crystal & space group & functional & remark & result \\
\hline
BaScAs & P4/nmm, no. 129 & HSE06 & - & unit cell volume 201.8 Å³; number of formula units Z 2 \\
Fe2Co2Ni3Au5 & Cm, no. 8 & MACE-MPA-0 (machine-learned potential) & - & unit cell volume (Z = 2) 341.6 Å³; volume per atom 14.23 Å³ \\
AgInGa4S4Se4 & P-42m, no. 111 & SevenNet-0 (machine-learned potential) & - & unit cell volume (Z = 1) 349.8 Å³; volume per atom 24.99 Å³ \\
Cs2Cu3Si3P6 & R32, no. 155 & r2SCAN & - & unit cell volume (hexagonal axes, Z = 3) 853.0 Å³ \\
TaTi3P4 & C2 & PBEsol & - & unit cell volume (16 atoms) 242.4 Å³ \\
molybdenum dinitride & P-6m2, no. 187 & PET-MAD-S 1.6 (machine-learned potential) & - & unit cell volume (Z = 1) 27.89 Å³ \\
Ti2Nb2Ge3 & R-3m & MACE-MPA-0 (machine-learned potential) & doubtful: it relaxed to a cell whose proportions differ from the given one's by over 8% & unit cell volume (hexagonal axes) 374.6 Å³; number of formula units Z 3 \\
Ruddlesden-Popper Sr2HfO4 & - & SevenNet-0 (machine-learned potential) & - & unit cell volume 217.7 Å³; number of formula units Z 2; volume per atom 15.55 Å³ \\